First-principles data

| compound | space group | case | functional | remark | result |
|---|---|---|---|---|---|
| Li2Tl2STe3 | C2 | - | PBEsol | doubtful | static dielectric constant ε_0 15.8 |
| Cd4SSe2Te | P-4m2, tetragonal | -1% strain applied along the [001] axis | PET-OMAD-S+D3(BJ) (machine-learned potential) | - | energy difference ΔE with respect to the unstrained lattice 0.193 meV per atom; uniaxial normal stress (compression negative) -0.217 GPa |
| Ca2Al3Sn | R-3m | - | r2SCAN | - | main component V_zz of the EFG tensor at Ca -0.20 ×10²¹ V/m²; Ca quadrupolar asymmetry parameter η_Q 0.00; Ca quadrupolar coupling constant C_Q (absolute value) 0.202 MHz; frequency of the uppermost Ca NQR line 0.043 MHz; main component V_zz of the EFG tensor at Al 1.90 ×10²¹ V/m²; Al quadrupolar asymmetry parameter η_Q 0.74 |
| AlCu6 | R-3m, rhombohedral | - | PET-OMat-S (machine-learned potential) | - | atomic volume 12.3 Å³/atom |
| KNaMg2Si4O10F2 | C2/m | holes | HSE06 with spin–orbit coupling | The holes are so heavy that they may hop rather than move in bands, which the calculation assumes | thermopower at room temperature for a doping level of 1e+18 cm⁻³ 740 μV/K; thermopower at room temperature for a doping level of 1e+19 cm⁻³ 542 μV/K; thermopower at room temperature for a doping level of 1e+20 cm⁻³ 344 μV/K; thermopower at room temperature for a doping level of 1e+21 cm⁻³ 148 μV/K |
| Mg3WO6 | R-3 | Mn on Mg's site | HSE06 | - | charge-state transition level (2+/+) referenced to the VBM 1.60 eV; charge-state transition level (2+/+) under the CBM 3.21 eV; charge-state transition level (+/0) referenced to the VBM 2.36 eV; donor ionization energy (+/0) 2.44 eV |
| CuTl2AsO4 | P21/c, monoclinic | - | r2SCAN | - | energy separation between the two highest valence bands 0.00 eV |
| GaZn2Cu | Pmmn, orthorhombic | - | r2SCAN | - | Zn quadrupolar coupling constant C_Q (absolute value) 9.60 MHz; frequency of the uppermost Zn NQR line 2.88 MHz; main component V_zz of the EFG tensor at Ga 3.03 ×10²¹ V/m²; Ga quadrupolar asymmetry parameter η_Q 0.19; Ga quadrupolar coupling constant C_Q (absolute value) 12.5 MHz; frequency of the uppermost Ga NQR line 6.30 MHz |